holmium titanium silicide HoTiSi (P4/nmm) by r2SCAN -> energy above hull 0.0 meV/atom, states at Fermi level 0.41 per eV per atom, unenhanced Sommerfeld coefficient 2.88 mJ/(mol K²), density 6.57 g/cm³, net moment without 4f moments 0.48 μB per formula unit
titanium manganese selenide Ti6MnSe2 (P-62m) by r2SCAN -> energy above hull 33 meV/atom, cohesive energy 4.66 eV/atom, states at Fermi level 0.60 per eV per atom, unenhanced Sommerfeld coefficient 12.78 mJ/(mol K²), density 5.88 g/cm³
HfGe2 (P6222) by r2SCAN -> energy above hull 64 meV/atom, cohesive energy 5.12 eV/atom, states at Fermi level 0.33 per eV per atom, unenhanced Sommerfeld coefficient 2.37 mJ/(mol K²), density 10.19 g/cm³, formation energy with spin-orbit coupling -0.415 eV/atom
rhodium platinum bismuth antimonide RhPt7Bi2Sb2 (I4/mmm) by r2SCAN -> energy above hull 46 meV/atom, cohesive energy 4.80 eV/atom, states at Fermi level 0.65 per eV per atom, unenhanced Sommerfeld coefficient 18.4 mJ/(mol K²), density 14.16 g/cm³, formation energy with spin-orbit coupling -0.176 eV/atom
In3NO3 (Ima2) by r2SCAN -> energy above hull 63 meV/atom, cohesive energy 4.22 eV/atom, states at Fermi level 0.012 per eV per atom, unenhanced Sommerfeld coefficient 0.21 mJ/(mol K²), density 7.02 g/cm³
lanthanum iridium platinum telluride La8Ir3PtTe4 (R-3m) by r2SCAN+rVV10 -> energy above hull 25 meV/atom, cohesive energy 5.90 eV/atom, states at Fermi level 0.79 per eV per atom, unenhanced Sommerfeld coefficient 29.9 mJ/(mol K²), density 8.25 g/cm³, formation energy with spin-orbit coupling -1.320 eV/atom
BiPdTe (Pmn21) by r2SCAN+rVV10 -> energy above hull 19 meV/atom, cohesive energy 3.51 eV/atom, states at Fermi level 0.52 per eV per atom, unenhanced Sommerfeld coefficient 3.69 mJ/(mol K²), density 9.46 g/cm³, formation energy with spin-orbit coupling -0.312 eV/atom [measured: BiPdTe (michenerite, P213): density = 10 g/cm³ (X-ray density, approximate)]
thulium manganese germanide TmMnGe (Pnma) by r2SCAN -> energy above hull 0.0 meV/atom, states at Fermi level 0.56 per eV per atom, unenhanced Sommerfeld coefficient 3.99 mJ/(mol K²), density 8.57 g/cm³, net moment without 4f moments 0.00 μB per formula unit
Y2IrPd3Ga4 (P-4m2) by r2SCAN -> energy above hull 28 meV/atom, cohesive energy 4.73 eV/atom, states at Fermi level 0.56 per eV per atom, unenhanced Sommerfeld coefficient 13.2 mJ/(mol K²), density 8.86 g/cm³, formation energy with spin-orbit coupling -0.827 eV/atom
intermetallic LaAu4Al4 (P4_2/nmc) by r2SCAN -> energy above hull 52 meV/atom, cohesive energy 4.18 eV/atom, states at Fermi level 0.38 per eV per atom, unenhanced Sommerfeld coefficient 8.01 mJ/(mol K²), density 9.86 g/cm³, formation energy with spin-orbit coupling -0.649 eV/atom
scandium telluride ScTe5 (Cm) by r2SCAN+rVV10 -> energy above hull 100 meV/atom, cohesive energy 3.29 eV/atom, states at Fermi level 0.24 per eV per atom, unenhanced Sommerfeld coefficient 3.36 mJ/(mol K²), density 6.24 g/cm³, formation energy with spin-orbit coupling -0.499 eV/atom
hafnium nickel phosphide HfNi2P2 (P-3m1) by r2SCAN -> energy above hull 10 meV/atom, cohesive energy 5.43 eV/atom, states at Fermi level 0.51 per eV per atom, unenhanced Sommerfeld coefficient 6.00 mJ/(mol K²), density 8.43 g/cm³, formation energy with spin-orbit coupling -0.935 eV/atom
intermetallic VCo2Ni2 (C2/m) by r2SCAN -> energy above hull 81 meV/atom, cohesive energy 4.75 eV/atom, states at Fermi level 0.95 per eV per atom, unenhanced Sommerfeld coefficient 11.20 mJ/(mol K²), density 8.62 g/cm³
La2Au3Sn6 (Cmcm) by r2SCAN -> energy above hull 0.0 meV/atom, cohesive energy 4.00 eV/atom, states at Fermi level 0.39 per eV per atom, unenhanced Sommerfeld coefficient 10.2 mJ/(mol K²), density 9.28 g/cm³, formation energy with spin-orbit coupling -0.582 eV/atom [measured: Sommerfeld coefficient = 1.18 mJ/(mol K²) (La2Zn3Ge6 type, polycrystal, from C/T fit at 0.4-4 K, specific heat)]
intermetallic Ni4Pd4Cu5 (I4/m) by r2SCAN -> energy above hull 65 meV/atom, cohesive energy 4.21 eV/atom, states at Fermi level 0.70 per eV per atom, unenhanced Sommerfeld coefficient 21.6 mJ/(mol K²), density 10.12 g/cm³
rubidium cobalt iron selenide Rb2CoFeSe4 (Fddd) by r2SCAN+rVV10 -> energy above hull 19 meV/atom, cohesive energy 3.62 eV/atom, states at Fermi level 0.48 per eV per atom, unenhanced Sommerfeld coefficient 8.96 mJ/(mol K²), density 4.41 g/cm³